Ce<sub>2</sub>TiO<sub>5</sub> (#62)
functional: r2SCAN+U
computed least direct gap: 1.07 eV

Na<sub>2</sub>ZnBr<sub>4</sub> (#62)
functional: r2SCAN+rVV10
computed least direct gap: 4.43 eV

RbMnP<sub>3</sub>O<sub>9</sub> (#62)
functional: HSE06
computed least direct gap: 5.43 eV

RbHg<sub>3</sub>Br<sub>7</sub> (#12)
functional: HSE06
computed least direct gap: 2.88 eV
computed band gap with spin-orbit coupling: 2.70 eV
computed least direct gap with spin-orbit coupling: 2.85 eV

KLi2AsSe4 (I-42m)
functional: r2SCAN+rVV10
computed least direct gap: 1.16 eV

Pt2Sn2TeS (P21)
functional: HSE06
computed least direct gap: 0.65 eV

brackebuschite (Pb<sub>2</sub>MnV<sub>2</sub>O<sub>8</sub>(OH))
functional: HSE06
computed least direct gap: 2.60 eV
computed band gap with spin-orbit coupling: 2.56 eV

PdSb<sub>2</sub>O<sub>6</sub> (#150)
functional: HSE06
computed least direct gap: 0.32 eV

KRu<sub>2</sub>O<sub>6</sub> (#162)
functional: HSE06
computed least direct gap: 0.57 eV

Rb<sub>2</sub>K<sub>2</sub>TiSiF<sub>12</sub> (#166)
functional: HSE06
computed least direct gap: 7.11 eV

NaSrAsO<sub>4</sub> (#62)
functional: HSE06
computed least direct gap: 5.57 eV
computed band gap with spin-orbit coupling: 5.57 eV

vanadium(IV) oxide(B) (#12)
functional: r2SCANh
computed least direct gap: 0.86 eV
density: 4.08 g/cm³
energy above competing phases: 7 meV/atom
experiment: density 4.05 g/cm³ (VO2(B))